We ran HSE06 hybrid DFT on SrCaPd2Si2 (P4mm) and found that its cell volume V is 131.4 Å³, its number of atoms in the cell is 6 and its volume per atom is 21.89 Å³.

We ran SCAN on cubic MgPdCuSi (F-43m, No. 216) and found that its cell volume V (16 atoms) is 218.2 Å³ and its volume per atom is 13.64 Å³.

We ran vdW-DF on tetragonal Cu2HgSnS4 (I-42m, No. 121) and found that its cell volume V (16 atoms) is 383.2 Å³.

We ran SevenNet-l3i5 (machine-learned potential) on orthorhombic PdSn3P4 (Pmm2, No. 25) and found that its cell volume V is 201.2 Å³ and its number of atoms in the cell is 8.